First-principles data

According to PBEsol+DMFT, Ni<sub>2</sub>V<sub>2</sub>Se<sub>3</sub>S<sub>3</sub> (#6) has a γ<sub>el</sub> of 19.81 mJ/(mol K²).
According to r2SCAN meta-GGA, Zr<sub>2</sub>Rh<sub>2</sub>Zn intermetallic (#71) has an energy above hull (E<sub>hull</sub>) of 74 meV atom⁻¹, a cohesive energy of 5.46 eV atom⁻¹, a DOS(E<sub>F</sub>) of 0.82 per eV per atom, a band-structure Sommerfeld coefficient γ<sub>band</sub> of 9.70 mJ/(mol K²) and a density ρ of 8.57 g/cm^3.
According to r2SCAN meta-GGA, Co2HfGa (P4/mmm) has an energy above hull (E<sub>hull</sub>) of 144 meV atom⁻¹, a cohesive energy of 4.98 eV atom⁻¹, a DOS(E<sub>F</sub>) of 0.28 per eV per atom, a band-structure Sommerfeld coefficient γ<sub>band</sub> of 2.60 mJ/(mol K²), a density ρ of 11.18 g/cm^3 and a ΔH<sub>f</sub> (incl. SOC) of -0.319 eV atom⁻¹.
According to PBEsol+DMFT, ZrMoZn6 (P4/mmm) has a γ<sub>el</sub> of 13.488 mJ/(mol K²).
At the PBEsol+DMFT level, VP<sub>4</sub> (vanadium phosphide) (#15) shows a γ<sub>el</sub> of 8.930 mJ/(mol K²).
According to PET-OMAD-S (machine-learned potential), PdCo3Si4 (R3) has a lowest zone-center optical phonon frequency (negative if imaginary) of 138.3 cm⁻¹, an average linear thermal expansion coefficient at 300 K of 10.21 10⁻⁶/K, a macroscopic Grüneisen parameter at 300 K of 2.059, an isobaric heat capacity C<sub>p</sub> at T = 300 K of 177.28 J/(mol K) and an entropy (298.15 K) of 184.88 J/(mol K).
At the r2SCAN meta-GGA level, CoNi5Pt2 (I4/mmm) shows an energy above hull (E<sub>hull</sub>) of 57 meV atom⁻¹, a cohesive energy of 4.96 eV atom⁻¹, a DOS(E<sub>F</sub>) of 1.03 per eV per atom, a band-structure Sommerfeld coefficient γ<sub>band</sub> of 19.52 mJ/(mol K²), a density ρ of 12.92 g/cm^3 and a ΔH<sub>f</sub> (incl. SOC) of -0.036 eV atom⁻¹.
According to PET-OMat, harmonic, on a structure that the potential relaxed and DFT didn't, Gd<sub>2</sub>Ni<sub>2</sub>O<sub>5</sub> (gadolinium nickel oxide) (#155) has an ω<sub>upper</sub>/ω<sub>lower</sub> of the lowest phonon gap (MLIP, 1 if none) of 1, a ZPE (MLIP) of 52.5 meV atom⁻¹ and a vibrational entropy at 298 K by a learned potential of 208.8 J/(mol K).
According to r2SCAN meta-GGA, Mg<sub>4</sub>IrGa intermetallic (#140) has an energy above hull (E<sub>hull</sub>) of 69 meV atom⁻¹, a cohesive energy of 3.08 eV atom⁻¹, a DOS(E<sub>F</sub>) of 0.38 per eV per atom, a band-structure Sommerfeld coefficient γ<sub>band</sub> of 5.34 mJ/(mol K²), a density ρ of 5.17 g/cm^3 and a ΔH<sub>f</sub> (incl. SOC) of -0.266 eV atom⁻¹.
According to PBEsol+DMFT, HfTi<sub>2</sub>In<sub>3</sub> intermetallic (#164) has a γ<sub>el</sub> of 16.140 mJ/(mol K²).
According to DFT (PBEsol), B2 ScPt (#221) has an average linear thermal expansion coefficient at 300 K of 14.15 10⁻⁶/K, a macroscopic Grüneisen parameter at 300 K of 2.787, an isobaric heat capacity C<sub>p</sub> at T = 300 K of 50.24 J/(mol K) and an entropy (298.15 K) of 86.68 J/(mol K).
At the r2SCAN, quasi-harmonic to first order, at constant pressure, with the electrons' part, if any level, rhombohedral YOF shows a constant-pressure heat capacity C<sub>p</sub> at 300 K computed with the r2SCAN functional of 63.3 J/(mol K).
At the r2SCAN meta-GGA level, NiCrN<sub>2</sub> (nickel chromium nitride) (#122) shows an energy above hull (E<sub>hull</sub>) of 106 meV atom⁻¹, a cohesive energy of 4.76 eV atom⁻¹, a DOS(E<sub>F</sub>) of 0.28 per eV per atom, a band-structure Sommerfeld coefficient γ<sub>band</sub> of 2.64 mJ/(mol K²) and a density ρ of 5.60 g/cm^3.
At the r2SCAN meta-GGA level, Mg<sub>3</sub>CdO<sub>4</sub> (magnesium cadmium oxide) (#47) shows a vibrational entropy at 50 K of 4.8 J/(mol K), a vibrational entropy at 100 K of 26.4 J/(mol K), a vibrational entropy at 200 K of 88.8 J/(mol K), a vibrational entropy at 298 K of 145.6 J/(mol K), a vibrational entropy at 600 K of 268.8 J/(mol K) and a vibrational entropy at 1000 K of 367.2 J/(mol K).
At the r2SCAN meta-GGA level, W2AlSi (P4mm) shows an energy above hull (E<sub>hull</sub>) of 37 meV atom⁻¹, a cohesive energy of 6.20 eV atom⁻¹, a DOS(E<sub>F</sub>) of 0.27 per eV per atom, a band-structure Sommerfeld coefficient γ<sub>band</sub> of 2.56 mJ/(mol K²), a density ρ of 12.06 g/cm^3 and a ΔH<sub>f</sub> (incl. SOC) of -0.140 eV atom⁻¹.
At the r2SCAN meta-GGA level, ScRu<sub>2</sub>P<sub>2</sub> (scandium ruthenium phosphide) (#139) shows an energy above hull (E<sub>hull</sub>) of 0.0 meV atom⁻¹, a cohesive energy of 5.72 eV atom⁻¹, a DOS(E<sub>F</sub>) of 0.36 per eV per atom, a band-structure Sommerfeld coefficient γ<sub>band</sub> of 4.25 mJ/(mol K²) and a density ρ of 6.99 g/cm^3.
According to r2SCAN meta-GGA, Fe<sub>2</sub>CoPd<sub>9</sub> intermetallic (#123) has an energy above hull (E<sub>hull</sub>) of 30 meV atom⁻¹, a cohesive energy of 4.35 eV atom⁻¹, a DOS(E<sub>F</sub>) of 0.59 per eV per atom, a band-structure Sommerfeld coefficient γ<sub>band</sub> of 16.8 mJ/(mol K²) and a density ρ of 10.89 g/cm^3.
According to r2SCAN meta-GGA, Pt<sub>2</sub>Sn<sub>3</sub> intermetallic (#194) has a vibrational entropy at 50 K of 34.0 J/(mol K), a vibrational entropy at 100 K of 89.5 J/(mol K), a vibrational entropy at 200 K of 165.0 J/(mol K), a vibrational entropy at 298 K of 213.0 J/(mol K), a vibrational entropy at 600 K of 298.5 J/(mol K) and a vibrational entropy at 1000 K of 362.0 J/(mol K).
According to r2SCAN meta-GGA, Ti<sub>2</sub>Mo<sub>2</sub>Rh intermetallic (#139) has an energy above hull (E<sub>hull</sub>) of 0.0 meV atom⁻¹, a cohesive energy of 5.71 eV atom⁻¹, a DOS(E<sub>F</sub>) of 0.39 per eV per atom, a band-structure Sommerfeld coefficient γ<sub>band</sub> of 4.60 mJ/(mol K²) and a density ρ of 8.49 g/cm^3.
At the r2SCAN+rVV10 level, ThAg6Br12 (R-3) shows an energy above hull (E<sub>hull</sub>) of 62 meV atom⁻¹, a cohesive energy of 3.02 eV atom⁻¹, a DOS(E<sub>F</sub>) of 0.29 per eV per atom, a band-structure Sommerfeld coefficient γ<sub>band</sub> of 12.9 mJ/(mol K²), a density ρ of 5.58 g/cm^3 and a ΔH<sub>f</sub> (incl. SOC) of -0.748 eV atom⁻¹.
According to r2SCAN meta-GGA, Fe<sub>4</sub>ZnAl<sub>5</sub> intermetallic (#47) has an energy above hull (E<sub>hull</sub>) of 68 meV atom⁻¹, a cohesive energy of 3.97 eV atom⁻¹, a DOS(E<sub>F</sub>) of 0.33 per eV per atom, a band-structure Sommerfeld coefficient γ<sub>band</sub> of 7.7 mJ/(mol K²) and a density ρ of 5.44 g/cm^3.
At the r2SCAN meta-GGA level, Sc4OsGa3 (P4/mmm) shows an energy above hull (E<sub>hull</sub>) of 10 meV atom⁻¹, a cohesive energy of 4.75 eV atom⁻¹, a DOS(E<sub>F</sub>) of 0.33 per eV per atom, a band-structure Sommerfeld coefficient γ<sub>band</sub> of 6.24 mJ/(mol K²), a density ρ of 6.64 g/cm^3 and a ΔH<sub>f</sub> (incl. SOC) of -0.652 eV atom⁻¹.
According to PBEsol+DMFT, CoPt<sub>4</sub> intermetallic (#139) has a γ<sub>el</sub> of 60.35 mJ/(mol K²).
At the r2SCAN meta-GGA level, LaY<sub>2</sub>Pt<sub>9</sub> intermetallic (#166) shows an energy above hull (E<sub>hull</sub>) of 13 meV atom⁻¹, a cohesive energy of 6.31 eV atom⁻¹, a DOS(E<sub>F</sub>) of 0.76 per eV per atom, a band-structure Sommerfeld coefficient γ<sub>band</sub> of 21.5 mJ/(mol K²), a density ρ of 15.4 g/cm^3 and a ΔH<sub>f</sub> (incl. SOC) of -1.009 eV atom⁻¹.